Simulation summary

According to r2SCAN, CuHf₃Si₃ [C2/m, no. 12] has a volume of the conventional unit cell (28 atoms) of 450.8 Å³ and a volume per atom of 16.10 Å³. At the PBEsol level, W₂AgScO₈ [I-4m2, no. 119] shows a unit-cell volume of 327.1 Å³ and a number of formula units Z of 2. At the SevenNet-l3i5 (machine-learned potential) level, LiCsSeO₄ [F-43m, no. 216] shows a unit cell volume (Z = 4) of 574.2 Å³ and a volume per atom of 20.51 Å³. At the MACE-MPA-0 (machine-learned potential) level, Al₄In₂Ag₃Li₃Se₁₂ [I-4, no. 82] shows a unit cell volume (Z = 2) of 1232 Å³.